Simulation summary

Q: What does rVV10 give for the S_Ge defect in As₂GeTe₄ (R3̄m, rhombohedral) (1 out of 4)?
A: The substitution energy E_sub is 0.96 eV.

Task: estimate the PBEsol result for the Te_S defect (site 1 of 3) in Ag₃AsS₄ (Pmn2₁, orthorhombic) (1 out of 16).
Answer: substitution energy E_sub 0.53 eV

Q: What does PET-OMat-S (machine-learned potential) give for the Pb_In defect in Ga₃InP₃Sb (Pm, monoclinic) (1 out of 4)?
A: The substitution energy E_sub is 1.17 eV.

Task: estimate the PBEsol result for the Ti_Sc defect in a sheet of PS₄Sc (1 out of 6).
Answer: substitution energy E_sub 1.68 eV

Task: estimate the r2SCAN result for the Co_Zn defect in NNi₆Zn₂ (P4/mmm, tetragonal) (1 out of 8).
Answer: substitution energy E_sub 0.91 eV

Task: estimate the r2SCAN result for Cd substituting for Al in Pt3Al (Pm-3m) (1 in 8).
Answer: substitution energy E_sub 2.03 eV

Q: What does r2SCAN give for vanadium on the Ge site in GeS₂ (I4̄2d, tetragonal) (1 out of 16)?
A: The substitution energy E_sub is -1.17 eV.

Task: estimate the PBEsol result for the Sc_Nb defect (14-fold site) in Mo₃Nb₄W₂ (P3̄m1, trigonal) (1 out of 16).
Answer: substitution energy E_sub 0.97 eV

Q: What does BEEF-vdW give for the Lu_Sc defect in Ba₃O₉Sc₂Zr (P3̄m1, trigonal) (1 out of 4) (remark: doubtful: it includes the strain energy of another functional's geometry)?
A: The substitution energy E_sub is 0.37 eV.

Q: What does PET-MAD-S 1.6 (machine-learned potential) give for the Pd_S defect (3-fold site) in AsS₂Sb₂ (C2/m, monoclinic) (1 out of 12) (remark: doubtful: it includes the strain energy of another functional's geometry)?
A: The substitution energy E_sub is 1.10 eV.

Task: estimate the r²SCAN+SOC result for the Al_Zn defect in Mg₂O₃Zn (P4₂/mmc, tetragonal) (1 out of 8) (remark: doubtful).
Answer: substitution energy E_sub -2.68 eV

Task: estimate the PBEsol result for Pb substituting for Sn (8-fold site) in YMn6Ga2Sn4 (P6/mmm) (1 in 12).
Answer: substitution energy E_sub 0.89 eV

Q: What does optB88-vdW give for Ge substituting for Ga (4-fold site) in Sr2Pt4Ga3Si (C222) (1 in 9) (remark: doubtful: it includes the strain energy of another functional's geometry)?
A: The substitution energy E_sub is 0.39 eV.

Q: What does r2SCAN give for the Se_Cl defect in Cl₄FTiTl₂ (P4/mmm, tetragonal) (1 out of 16)?
A: The substitution energy E_sub is 1.48 eV.

Task: estimate the MACE-MPA-0 (machine-learned potential) result for vanadium on the Ti site in AuCo₄Ti (F4̄3m, cubic) (1 out of 4).
Answer: substitution energy E_sub 1.15 eV

Q: What does r²SCAN+D3(BJ) give for Nb substituting for Sn (site 2 of 3) in HfSn3S8 (Pm) (1 in 6)?
A: The substitution energy E_sub is -1.91 eV.

Q: What does PBEsol give for the In_Ga defect (next to 4 Sb) in Al₂AsGa₄Sb₅ (P1, triclinic) (1 out of 12)?
A: The substitution energy E_sub is 0.22 eV.

Task: estimate the LDA result for the Pb_Sn defect in Cs₂SnTe₄Zn (I4̄2m, tetragonal) (1 out of 4) (remark: doubtful: it includes the strain energy of another functional's geometry).
Answer: substitution energy E_sub 0.65 eV

Q: What does PBEsol give for the Ni_Pd defect (site 2 of 4) in BiCu₂Pd₉ (P4/mmm, tetragonal) (1 out of 18)?
A: The substitution energy E_sub is 0.34 eV.

Q: What does r²SCAN+D3(BJ)-ATM give for the Ga_Sn defect (site 3 of 6) in Ge₃Si₅Sn₆ (Cm, monoclinic) (1 out of 18)?
A: The substitution energy E_sub is -0.35 eV.

Task: estimate the MACE-MPA-0 (machine-learned potential) result for the P_N defect (site 1 of 4) in N₃Sr₂Ta (C2/c, monoclinic) (1 out of 12).
Answer: substitution energy E_sub 1.47 eV

Task: estimate the PBEsol result for the Si_C defect (5-fold site) in C₃Mg₂ (C2/m, monoclinic) (1 out of 36).
Answer: substitution energy E_sub 2.07 eV

Q: What does optB88-vdW give for the As_Nb defect in D022 Al₃Nb (1 out of 9) (remark: doubtful: it includes the strain energy of another functional's geometry)?
A: The substitution energy E_sub is 3.13 eV.

Task: estimate the SOGGA result for Na substituting for Si in orthorhombic PtSi (Pnma) (1 in 16) (remark: doubtful: it includes the strain energy of another functional's geometry).
Answer: substitution energy E_sub 1.18 eV

Task: estimate the HSE06 result for the Hg_Ag defect in Ag₂Au₆Zn₃ (C2/m, monoclinic) (1 out of 6).
Answer: substitution energy E_sub 0.26 eV

Task: estimate the r²SCAN+rVV10 result for the As_Se defect in NaCl-type SeSn (1 out of 16) (remark: doubtful).
Answer: substitution energy E_sub 0.84 eV

Q: What does vdW-DF2 give for Au substituting for Pt (site 3 of 4) in HfPt9Zn2 (P4/mmm) (1 in 18)?
A: The substitution energy E_sub is 0.25 eV.

Task: estimate the MACE-MPA-0 (machine-learned potential) result for the Pt_Pd defect (12-fold site) in La₃Pd₅Si (C2/m, monoclinic) (1 out of 20).
Answer: substitution energy E_sub -0.47 eV

Task: estimate the r2SCAN result for the Ga_Al defect (6-fold site) in Ag₂Al₇Y₃ (C2/m, monoclinic) (1 out of 21).
Answer: substitution energy E_sub -0.04 eV

Q: What does OFR2 give for the Cd_Mg defect in Au₅MgSr (I4̄m2, tetragonal) (1 out of 4) (remark: doubtful: it includes the strain energy of another functional's geometry)?
A: The substitution energy E_sub is 0.72 eV.

Task: estimate the OFR2 result for the In_Ag defect in AgAu₂ (Fddd, orthorhombic) (1 out of 8) (remark: doubtful: it includes the strain energy of another functional's geometry).
Answer: substitution energy E_sub -0.49 eV

Q: What does optB88-vdW give for the Y_La defect (next to 3 S and 3 Se) in AsLa₈S₃Se₄ (R3̄m, rhombohedral) (1 out of 16) (remark: doubtful: it includes the strain energy of another functional's geometry)?
A: The substitution energy E_sub is 0.40 eV.